DFT results

| Crystal | Symmetry | Functional | Remark | Result |
|---|---|---|---|---|
| Hf2Mg3N6Ti | C2/m | HSE06 + SOC | - | undoped Seebeck coefficient at 900 K in the density-of-states scattering model -448 μV/K |
| SrCaGe | Pnma | r²SCAN + SOC | The undoped crystal's own electrons and holes change the coefficient by 10 μV/K or more up to 10¹⁸ per cm³ at 600 K and up to 10¹⁹ at 900 K, and the second set's often at heavier doping and lower temperature too. Those values, of which some even have their sign reversed, hang on the gap, and on giving electrons and holes the same relaxation time. r2SCAN usually makes a gap too narrow | undoped Seebeck coefficient at 600 K in the density-of-states scattering model -614 μV/K; undoped Seebeck coefficient at 900 K in the density-of-states scattering model -410 μV/K |
| NSbSr4Te | Cmcm | r²SCAN + SOC | The undoped crystal's own electrons and holes change the coefficient by 10 μV/K or more up to 10¹⁹ per cm³ at 900 K, and the second set's often at heavier doping and lower temperature too. Those values hang on the gap, and on giving electrons and holes the same relaxation time. r2SCAN usually makes a gap too narrow. HSE06 gives these bands a gap of 1.09 eV | undoped Seebeck coefficient at 600 K in the density-of-states scattering model -492 μV/K; undoped Seebeck coefficient at 900 K in the density-of-states scattering model -368 μV/K |
| La2Te2S | Cmc21 | HSE06 + SOC | - | undoped Seebeck coefficient at 900 K in the density-of-states scattering model -878 μV/K |
| Ba3NF3 | P21/m | r²SCAN + SOC | The undoped crystal's own electrons and holes change the coefficient by 10 μV/K or more up to 10¹⁸ per cm³ at 900 K, and the second set's often at heavier doping and lower temperature too. Those values hang on the gap, and on giving electrons and holes the same relaxation time. r2SCAN usually makes a gap too narrow. HSE06 gives these bands a gap of 2.27 eV | undoped Seebeck coefficient at 900 K in the density-of-states scattering model -870 μV/K |
| ZnSc2Se4 | Fd-3m | HSE06 + SOC | - | undoped Seebeck coefficient at 600 K in the density-of-states scattering model -665 μV/K; undoped Seebeck coefficient at 900 K in the density-of-states scattering model -457 μV/K |
| Pt3Ge | I4/mcm | HSE06 + SOC | - | undoped Seebeck coefficient at 300 K in the density-of-states scattering model -56 μV/K; undoped Seebeck coefficient at 600 K in the density-of-states scattering model -49 μV/K; undoped Seebeck coefficient at 900 K in the density-of-states scattering model -43 μV/K |
| Al4CdSSb4 | R3m | r²SCAN + SOC | The undoped crystal's own electrons and holes change the coefficient by 10 μV/K or more up to 10¹⁸ per cm³ at 900 K, and the second set's often at heavier doping and lower temperature too. Those values hang on the gap, and on giving electrons and holes the same relaxation time. r2SCAN usually makes a gap too narrow. HSE06 gives these bands a gap of 1.14 eV | undoped Seebeck coefficient at 600 K in the density-of-states scattering model -493 μV/K; undoped Seebeck coefficient at 900 K in the density-of-states scattering model -345 μV/K |